Calculated properties

Calculations on the Cd_{Ga}-Be_{Ga} complex in alpha-GaN with r2SCAN (remark: the host may rearrange around Be_Ga–Cd_Ga(+1)) yield a (+/−) thermodynamic transition level above the valence band edge of -0.21 eV.
With DD-RSH-CAM, we obtain for a N_{O} center in diopside (CaMgSi₂O₆) (site (0.15, 0.02, 0.0), multiplicity 8, Wyckoff letter f) a (3+/2+) thermodynamic transition level above the valence band edge of 1.46 eV, a (3+/2+) thermodynamic transition level below the conduction band edge of 7.78 eV, an acceptor ionization energy (0/−) of 3.78 eV and a (0/−) thermodynamic transition level below the conduction band edge of 5.46 eV.
Calculations on a V_{O} center in Pb₄Zr₃TiO₁₂ in Pm (1b position, fractional coordinates 0.11, 0.5, 0.43) with r2SCAN with HSE06 band edges (remark: further charges may be stable; The perfect crystal gains by a distortion that a defect or a carrier set off in another calculation, so it is probably unstable at 0 K, and these numbers are for the undistorted form) yield a (2+/0) thermodynamic transition level above the valence band edge of 3.02 eV and a (2+/0) thermodynamic transition level below the conduction band edge of 0.92 eV.
Calculations on Al on Be's site in Be2Ge2AsP3 in C2 with r2SCAN with HSE06 band edges yield a (+/0) thermodynamic transition level above the valence band edge of 1.44 eV and a donor ionization energy (+/0) of 0.04 eV.
Calculations on a Li_{Mg} center in ordered Mg₀.₇₅Zn₀.₂₅O in Cm (2a (0.25, 0, 0.92)) with HSE06 (remark: further charges may be stable) yield an acceptor ionization energy (0/−) of 0.82 eV and a (0/−) thermodynamic transition level below the conduction band edge of 3.50 eV.
Calculations on a V_{Au} center in Na₂AuSb in Cmcm with r2SCAN+rVV10 with HSE06 band edges yield an acceptor ionization energy (0/−) of 0.17 eV and a (0/−) thermodynamic transition level below the conduction band edge of 0.50 eV.
With r2SCAN+rVV10 with HSE06 band edges, we obtain for a V_{Cd} center in Cd₂ZnSe₂S in Cmc2₁ (remark: further charges may be stable) a (2+/0) thermodynamic transition level above the valence band edge of 0.44 eV, a (2+/0) thermodynamic transition level below the conduction band edge of 1.59 eV, a (−/2−) thermodynamic transition level above the valence band edge of 0.99 eV and a (−/2−) thermodynamic transition level below the conduction band edge of 1.03 eV.
With r2SCAN+rVV10 with HSE06 band edges, we obtain for a V_{Zn} center in ordered ZnTe₀.₂₅Se₀.₇₅ in R3m (3a (0, 0, 0)) (remark: further charges may be stable) a (−/2−) thermodynamic transition level above the valence band edge of 0.71 eV and a (−/2−) thermodynamic transition level below the conduction band edge of 0.81 eV.
Calculations on an Oᵢ center in Rb₂Bi₂(SeO₃)₃F₂ in Cm with r2SCAN with HSE06 band edges (remark: further charges may be stable) yield a (+/0) thermodynamic transition level above the valence band edge of 0.84 eV and a donor ionization energy (+/0) of 3.69 eV.
Calculations on a V_{Cu} center in AgCuAl₂Se₄ in I-42m with HSE06 yield an acceptor ionization energy (0/−) of 0.14 eV and a (0/−) thermodynamic transition level below the conduction band edge of 1.60 eV.
Calculations on Sn on Hf's site next to a vacancy of O in monoclinic HfO2 in P21/c with HSE06 yield a (2+/0) thermodynamic transition level above the valence band edge of 3.02 eV, a (2+/0) thermodynamic transition level below the conduction band edge of 2.67 eV, an acceptor ionization energy (0/−) of 4.67 eV, a (0/−) thermodynamic transition level below the conduction band edge of 1.02 eV, a (−/2−) thermodynamic transition level above the valence band edge of 5.07 eV and a (−/2−) thermodynamic transition level below the conduction band edge of 0.61 eV.
Calculations on a Feᵢ center in cubic Sc₂O₃ in Ia-3 with r2SCAN with HSE06 band edges (remark: further charges may be stable) yield a (+/0) thermodynamic transition level above the valence band edge of 4.74 eV and a donor ionization energy (+/0) of 0.95 eV.
Calculations on a Hᵢ center in Ba₂CaC₆O₆N₆ in R-3 with r2SCAN with HSE06 band edges yield a (+/−) thermodynamic transition level above the valence band edge of 3.78 eV and a (+/−) thermodynamic transition level below the conduction band edge of 2.25 eV.
Calculations on a V_{O} center in zircon-type ScPO₄ in I4₁/amd with DD-RSH-CAM yield a (2+/0) thermodynamic transition level above the valence band edge of 4.31 eV and a (2+/0) thermodynamic transition level below the conduction band edge of 4.57 eV.
With HSE06, we obtain for a Be_{Si} center in 4H-SiC (Wyckoff position 2b at (1/3, 2/3, 0.25)) a (−/2−) thermodynamic transition level above the valence band edge of 1.15 eV and a (−/2−) thermodynamic transition level below the conduction band edge of 1.99 eV. When SiC (6H, P63mc) is measured, the defect level above the valence band is 600 meV, or 0.6 eV (for Be, 300 to 1000 K, acceptor, second of two levels, Hall data). When SiC (phase not stated) is measured, the defect level above the valence band is 0.6 eV (for Be, acceptor, second of two levels, simplified model analysis, Hall measurements).
Calculations on a V_{S} center in PtP₂S₆ in C2 (4c site (0.24, 0.84, 0.24)) with r2SCAN+rVV10 with HSE06 band edges (remark: further charges may be stable) yield an acceptor ionization energy (0/−) of 1.20 eV and a (0/−) thermodynamic transition level below the conduction band edge of 0.71 eV.
Calculations on a Nᵢ center in CaCN₂ in R-3m with DD-RSH-CAM yield a (+/0) thermodynamic transition level above the valence band edge of 2.57 eV, a donor ionization energy (+/0) of 3.68 eV, an acceptor ionization energy (0/−) of 3.28 eV, a (0/−) thermodynamic transition level below the conduction band edge of 2.97 eV, a (−/2−) thermodynamic transition level above the valence band edge of 4.75 eV and a (−/2−) thermodynamic transition level below the conduction band edge of 1.50 eV.
With r2SCAN with HSE06 band edges, we obtain for a Biᵢ center in Bi₂MgO₆ in P4₂/mnm a (3+/2+) thermodynamic transition level above the valence band edge of 0.93 eV, a (3+/2+) thermodynamic transition level below the conduction band edge of 0.11 eV, a (2+/+) thermodynamic transition level above the valence band edge of 0.99 eV, a (2+/+) thermodynamic transition level below the conduction band edge of 0.05 eV, a (+/0) thermodynamic transition level above the valence band edge of 1.02 eV and a donor ionization energy (+/0) of 0.01 eV.
Calculations on a Nᵢ center in hexagonal La₂O₃ with HSE06 (remark: further charges may be stable) yield a (3+/2+) thermodynamic transition level above the valence band edge of 1.15 eV, a (3+/2+) thermodynamic transition level below the conduction band edge of 4.12 eV, a (2+/+) thermodynamic transition level above the valence band edge of 1.66 eV, a (2+/+) thermodynamic transition level below the conduction band edge of 3.62 eV, a (+/0) thermodynamic transition level above the valence band edge of 2.17 eV and a donor ionization energy (+/0) of 3.11 eV.
Calculations on the Mo_{W}-C_{S} complex in 2H-WS₂ in P6₃/mmc with HSE06 yield an acceptor ionization energy (0/−) of 0.55 eV, a (0/−) thermodynamic transition level below the conduction band edge of 0.96 eV, a (−/2−) thermodynamic transition level above the valence band edge of 1.46 eV and a (−/2−) thermodynamic transition level below the conduction band edge of 0.05 eV.
With r2SCAN with HSE06 band edges, we obtain for interstitial C in α-Si3N4 in P31c a (2+/+) thermodynamic transition level above the valence band edge of 1.58 eV, a (2+/+) thermodynamic transition level below the conduction band edge of 4.55 eV, a (+/0) thermodynamic transition level above the valence band edge of 2.23 eV, a donor ionization energy (+/0) of 3.91 eV, a (0/2−) thermodynamic transition level above the valence band edge of 3.19 eV and a (0/2−) thermodynamic transition level below the conduction band edge of 2.94 eV.
Calculations on a Ce_{Li} center in Li₃BS₃ in Pnma (Wyckoff 8d, x = 0.17, y = 0.51, z = 0.6) with r2SCAN with HSE06 band edges yield a (2+/+) thermodynamic transition level above the valence band edge of 2.29 eV, a (2+/+) thermodynamic transition level below the conduction band edge of 1.85 eV, a (+/0) thermodynamic transition level above the valence band edge of 2.94 eV, a donor ionization energy (+/0) of 1.19 eV, an acceptor ionization energy (0/−) of 3.74 eV and a (0/−) thermodynamic transition level below the conduction band edge of 0.40 eV.
With DD-RSH-CAM, we obtain for a Siᵢ center in kyanite (Al₂SiO₅) a (4+/2+) thermodynamic transition level above the valence band edge of 5.48 eV, a (4+/2+) thermodynamic transition level below the conduction band edge of 4.51 eV, a (2+/0) thermodynamic transition level above the valence band edge of 6.63 eV, a (2+/0) thermodynamic transition level below the conduction band edge of 3.36 eV, a (0/2−) thermodynamic transition level above the valence band edge of 7.92 eV and a (0/2−) thermodynamic transition level below the conduction band edge of 2.07 eV.
Calculations on a Hᵢ center in MgAl₂Se₄ in R-3m with r2SCAN+rVV10 with HSE06 band edges yield a (+/−) thermodynamic transition level above the valence band edge of 0.92 eV and a (+/−) thermodynamic transition level below the conduction band edge of 1.16 eV.
With DD-RSH-CAM, we obtain for a V_{S} center in antifluorite Na₂S (remark: further charges may be stable) a (2+/+) thermodynamic transition level above the valence band edge of 2.41 eV, a (2+/+) thermodynamic transition level below the conduction band edge of 2.53 eV, a (+/0) thermodynamic transition level above the valence band edge of 3.44 eV and a donor ionization energy (+/0) of 1.51 eV.
With r2SCAN with HSE06 band edges, we obtain for an O_{N} center in La₂GaN₃ in C2/c (site (0.17, 0.32, 0.37), multiplicity 8, Wyckoff letter f) a (+/−) thermodynamic transition level above the valence band edge of 2.47 eV.
With r2SCAN with HSE06 band edges, we obtain for an As_{Si} center in tetragonal SiS₂ a (+/0) thermodynamic transition level above the valence band edge of 1.93 eV, a donor ionization energy (+/0) of 2.28 eV, an acceptor ionization energy (0/−) of 2.25 eV and a (0/−) thermodynamic transition level below the conduction band edge of 1.95 eV.
Calculations on a N_{O} center in NaBa₄Sb₃O₁₂ in Im-3m (Wyckoff 12d, x = 0.25, y = 0, z = 0.5) with r2SCAN with HSE06 band edges yield a (+/0) thermodynamic transition level above the valence band edge of 1.30 eV, a donor ionization energy (+/0) of 2.28 eV, an acceptor ionization energy (0/−) of 2.00 eV and a (0/−) thermodynamic transition level below the conduction band edge of 1.58 eV.
With HSE06, we obtain for a Mo_{V} center in Cu₆NbVTe₈ in P-42m (remark: further charges may be stable) a (+/−) thermodynamic transition level above the valence band edge of 0.60 eV and a (+/−) thermodynamic transition level below the conduction band edge of 0.75 eV.
Calculations on interstitial H in BiSb3Te6 in Cm with DD-RSH-CAM (remark: further charges may be stable) yield a (+/−) thermodynamic transition level above the valence band edge of 0.27 eV and a (+/−) thermodynamic transition level below the conduction band edge of 0.10 eV.
Calculations on a Nb_{Zn} center in amorphous In–Ga–Zn–O (14.3 at.% In, 14.3 at.% Ga, 14.3 at.% Zn and 57.1 at.% O) (mean of the individual site values) with r2SCAN (remark: the same calculation in HSE06 failed its lab check; a learned potential made the glass; only 1 of 6 sites gave a value) yield a (3+/2+) thermodynamic transition level above the valence band edge of 2.52 eV and a (2+/+) thermodynamic transition level above the valence band edge of 1.14 eV.
Calculations on a Hᵢ center in Cd₂ZnS₃ in Imm2 with DD-RSH-CAM yield a (+/−) thermodynamic transition level above the valence band edge of 2.58 eV and a (+/−) thermodynamic transition level below the conduction band edge of 0.38 eV.